Calculated properties

r2SCAN meta-GGA predicts that Y2Po3O9 (C2) has a density of 7.68 g/cm³, an energy above competing phases of 28 meV/atom and a cohesive energy of 4.95 eV/atom.
GGA-PBE gives Zn3NiO4 (Pm-3m) a density of 6.68 g/cm³, an energy above competing phases of 173 meV/atom and a cohesive energy of 3.68 eV/atom.
PBE+D3(BJ) gives antifluorite Rb2S (Fm-3m, No. 225) ((001) in-plane biaxial strain of +1.6%, no out-of-plane cell relaxation) (remark: doubtful) a hole mass (harmonic mean over directions) of 3.194 m_e.
PET-OMAD-S (machine-learned potential) predicts that TiNbC2 (P4/mmm) has a shear modulus (Hill average) of 159.4 GPa, a Young's modulus (Hill average) of 396.1 GPa, an elastic constant C11 of 464.5 GPa, an elastic constant C12 of 194.2 GPa, an elastic constant C13 of 106.2 GPa and an elastic constant C33 of 564.3 GPa.
GW (G₀W₀@PBE) gives CuAu-ordered AlGaN2 ((001) in-plane biaxial strain of +2.4%, no out-of-plane cell relaxation) a calculated smallest direct gap of 3.835 eV.
PET-OMAD-S (machine-learned potential) gives KYO2 (R-3m) a bulk modulus of 84 GPa.
r2SCAN+U gives CdNi2O4 (I41/a, No. 88) a magnetic moment of 0.3 μB/atom.
GGA-PBE gives Ca (Im-3m, No. 229) a density of 1.58 g/cm³, an energy above competing phases of 17 meV/atom, a cohesive energy of 1.89 eV/atom and a states at Fermi level of 1.76 per eV per atom. Measurements on it find a density of 1.52 g/cm³ (bcc, 753 K). Measurements on Ca (Fm-3m) find a cohesive energy of 1.83 eV per atom.
PBEsol on HSE06 bands + spin-orbit coupling gives cubic AlAs ((001) biaxial strain, ε = -2.25%) an electron mobility at 300 K (mean over directions) of 539.4 cm²/(V s), an electron mobility at 300 K (in the strained plane, on average) of 466.9 cm²/(V s), an electron mobility at 300 K (normal to the strained plane) of 684.4 cm²/(V s), a hole mobility at 300 K (mean over directions) of 341.8 cm²/(V s), a hole mobility at 300 K (in the strained plane, on average) of 385.8 cm²/(V s) and a hole mobility at 300 K (normal to the strained plane) of 253.9 cm²/(V s). Experimentally, unstrained AlAs (cubic, F-43m) has an electron mobility of 180 cm²/(V s) (300 K). Experimentally, unstrained AlAs (zincblende, F-43m) has a hole mobility of 100 cm²/(V s).
GGA-PBE predicts that GaN2Y (P-4m2, No. 115) has a hole mass (harmonic mean over directions) of 1.492 m_e, a shear modulus (Hill average) of 35.14 GPa, a Young's modulus (Hill average) of 96.83 GPa, an elastic constant C11 of 218.0 GPa and an elastic constant C12 of 65.43 GPa.
PET-MAD-S 1.6+D3(BJ) (machine-learned potential) predicts that the antifluorite Li2Te (111) surface (11.2 Å slab) has a surface energy of 0.4 J/m2.
GGA-PBE predicts that Cs5GdO4 (R3, No. 146) has a volume of 31 Å³/atom.
r2SCAN meta-GGA gives Be2MnNi3 (Cmmm, No. 65) a largest atomic moment of 3.40 μB, a magnetisation of 0.97 T, a size of the spin polarisation at Fermi level of 14 % and a lead of parallel spins over the best other order of 23 meV per magnetic atom.
HSE06 hybrid DFT gives BNaO7P2 (Aem2, No. 39) a calculated band gap of 7.8 eV.
GFN1-xTB (tight binding) gives AsIn2P (R-3m, No. 166) (remark: without LO-TO splitting) a highest zone-center phonon of 284 cm-1.
r2SCAN meta-GGA gives AlAuHf (F-43m, No. 216) a density of 11.01 g/cm³, an energy above competing phases of 20 meV/atom and a cohesive energy of 5.08 eV/atom.
DFT-LDA predicts that GeSi2 (C2/c) has a hole mass (harmonic mean over directions) of 0.218 m_e.
DFT-LDA gives GaNi3Te2 (P63/mmc, No. 194) a calculated band gap of 0.0 eV.
r2SCAN meta-GGA predicts that N8Si6Sr (Imm2, No. 44) has a formation energy of -1.3 eV/atom.
rev-vdW-DF2 gives alpha-NaOH (Cmcm) an exfoliation energy of 14.2 meV/Å².
r2SCAN+rVV10 gives RhSe2Tl (R-3m, No. 166) a formation energy of -0.5 eV/atom.
AM05 gives CNbV (P3m1, No. 156) a density of states within about 0.2 eV of the Fermi level of 0.580 states/eV per atom and a mean Fermi velocity of 2.349 10⁵ m/s.
r2SCAN meta-GGA predicts that CuGeZn (F-43m, No. 216) has a volume of 16 Å³/atom.
GGA-PBE predicts that B4Fe4La (P42/n, No. 86) has a magnetic moment of 0.1 μB/atom.